Simulation summary

[r2SCAN+rVV10] Sr₂AuP (space group Fm-3m): conventional cell volume (16 atoms) = 416.2 Å³, volume per atom = 26.01 Å³